DFT results

ilmenite-type ZnSiO3 by DFT (PBEsol) → lowest optical phonon at the zone centre (negative if imaginary) 141.2 cm⁻¹
Re2CuNaO8 (space group C2/m, #12) by r2SCAN shifted to the HSE06 gap → refractive index at 589 nm (at 12° from c) 1.95, refractive index at 589 nm (at 15° from a) 2.56, refractive index at 589 nm (along b) 2.92
TiAlN2(001) [P4/mmm] [rock salt (100)] grown on RuSi(100) [P213] by r2SCAN+rVV10 → shortest distance across 2.13 Å, interface dipole -2.98 eV
Ga2TiO5 (space group C2/c) by DFT (r2SCAN) → mean electron mass 1.50 electron masses
CuTl2ICl3 (space group Immm, #71) by r2SCAN+rVV10 → net moment 0.00 μB per atom
OsCoGdSi2 (space group I-4m2, #119) by DFT (r2SCAN) → net moment 0.00 μB per atom
AuZn(110) [Pm-3m] grown on B6As(10-11) [R-3m] by r2SCAN+rVV10 → shortest distance across 2.21 Å, interface dipole -0.55 eV
3C-AlN, shear strain of +3.6% between the [001] and [110] directions by AM05 → lowest optical phonon at the zone centre (negative if imaginary) 638.5 cm⁻¹
WMnP2 (space group P63/mmc) by DFT (r2SCAN) → absorption of a small sphere in water (400 to 700 nm) 12 μm²/μm³, absorption of a small sphere in water (700 to 1350 nm) 5.3 μm²/μm³
MnMgP2O7 (space group P-1, #2) by r2SCAN+U → mean Bader basin volume (Mg) 5.2 Å³, mean Bader basin volume (Mn) 11.0 Å³, mean Bader basin volume (P) 2.8 Å³, mean Bader basin volume (O) 14.9 Å³
AlFeHf (space group Imma, #74) by DFT (r2SCAN) → electrons per atom (filled shells, Hf 5d) 3.1, band centre from the Fermi level (filled shells, Hf 5d) -2.05 eV, electrons per atom (filled shells, Fe 3d) 6.8, band centre from the Fermi level (filled shells, Fe 3d) -2.42 eV, electrons per atom (filled shells, Al 3p) 2.5, band centre from the Fermi level (filled shells, Al 3p) -3.28 eV
ZnSnF6 (space group R-3), electrons by r2SCAN + spin-orbit coupling → Seebeck coefficient at 900 K (doping 1e+18 per cm³) -558 μV/K, Seebeck coefficient at 900 K (doping 1e+19 per cm³) -361 μV/K, Seebeck coefficient at 900 K (doping 1e+20 per cm³) -176 μV/K